First-principles data

C5H4Cl2Cu3N3 in P2_1/m, no. 11 | r²SCAN+rVV10 shifted to the HSE06 gap | refractive index at 589 nm (nearly perpendicular to the bc plane): 1.85 | refractive index at 589 nm (along b): 2.22 | refractive index at 589 nm (at 6° from c): 2.37
K3CuMg2F9 (potassium copper magnesium fluoride) in C2/m, no. 12 | r²SCAN shifted to the HSE06 gap | refractive index at 589 nm (at 34° from c): 1.41 | refractive index at 589 nm (along b): 1.41 | refractive index at 589 nm (at 36° from a): 1.43
CoTi(PO4)2 in P-1, no. 2 | r²SCAN+U shifted to the HSE06 gap | refractive index at 589 nm (at 35° from a): 1.89 | refractive index at 589 nm (at 12° from b): 1.90 | refractive index at 589 nm (at 34° from c): 1.97
Na4HgI4 (sodium mercury iodide) in I4/m, no. 87 | r²SCAN shifted to the HSE06 gap + spin-orbit coupling | refractive index at 589 nm (across c): 1.94 | refractive index at 589 nm (along c): 1.91
Cs3BS3 in P2_1/c, no. 14 | r²SCAN+rVV10 shifted to the HSE06 gap | refractive index at 589 nm (at 41° from c): 1.94 | refractive index at 589 nm (along b): 1.95 | refractive index at 589 nm (at 31° from a): 2.02
K3AuI2 (potassium gold iodide) in Immm, no. 71 | r²SCAN+rVV10 shifted to the HSE06 gap | refractive index at 589 nm (along a): 1.96 | refractive index at 589 nm (along b): 1.95 | refractive index at 589 nm (along c): 1.95
Sr2GdWO6 in C2/m | r²SCAN+U shifted to the HSE06 gap | refractive index at 589 nm (at 9° from a): 2.19 | refractive index at 589 nm (at 17° from b): 2.24 | refractive index at 589 nm (at 32° from c): 2.27
NH4Li(H2PO4)2 in P2_1/c, no. 14 | r²SCAN+rVV10 shifted to the HSE06 gap | refractive index at 589 nm (along c): 1.52 | refractive index at 589 nm (along b): 1.53 | refractive index at 589 nm (perpendicular to the bc plane): 1.55
RbHgSbSe3 in P2_1/c, no. 14 | r²SCAN+rVV10 shifted to the HSE06 gap | refractive index at 589 nm (nearly perpendicular to the bc plane): 2.79 | refractive index at 589 nm (at 4° from c): 3.07 | refractive index at 589 nm (along b): 3.24
W2AlInSe8 (tungsten aluminum indium selenide) in Cm, no. 8 | DFT-r2SCAN (remark: doubtful: two programs disagree under PBEsol) | refractive index at 589 nm: 2.838
orthorhombic bismuth triborate | r²SCAN shifted to the HSE06 gap + spin-orbit coupling | refractive index at 589 nm (along a): 2.08 | refractive index at 589 nm (along b): 2.08 | refractive index at 589 nm (along c): 2.12; vs experiment: BiB3O6 (C2): refractive index = 1.7806 (at 589 nm, least principal value); BiB3O6 (C2): refractive index = 1.919 (single crystal, greatest principal value)
SbP5O15 in P2_1/m, no. 11 | r²SCAN+rVV10 shifted to the HSE06 gap | refractive index at 589 nm (at 6° from a): 1.63 | refractive index at 589 nm (along b): 1.65 | refractive index at 589 nm (nearly perpendicular to the ab plane): 1.67
CdThV2O8 in I-4m2 | r²SCAN shifted to the HSE06 gap | refractive index at 589 nm (across c): 2.07 | refractive index at 589 nm (along c): 2.23
CaCeGeO5 in C2/c, no. 15 | r²SCAN shifted to the HSE06 gap | refractive index at 589 nm (at 7° from a): 1.87 | refractive index at 589 nm (along b): 1.91 | refractive index at 589 nm (nearly perpendicular to the ab plane): 1.97
Ca3MgBr8 (calcium magnesium bromide) in R-3m, no. 166 | r²SCAN+rVV10 shifted to the HSE06 gap | refractive index at 589 nm (across c): 1.83 | refractive index at 589 nm (along c): 1.80
PtTiS4 in C2/m | r²SCAN+rVV10 shifted to the HSE06 gap | refractive index at 589 nm (along b): 2.13 | refractive index at 589 nm (at 37° from a): 3.41 | refractive index at 589 nm (at 12° from c): 4.05